| crystal | space group | functional | adsorption energy of OH by BEEF-vdW [eV] | adsorption energy of Cl by BEEF-vdW [eV] | adsorption energy of Cl less that of OH by BEEF-vdW [eV] |
|---|---|---|---|---|---|
| trigonal Al3Ni4Si(0001) slab | P-3m1 | BEEF-vdW, on RPBE's structures | -1.09 | -1.54 | -0.45 |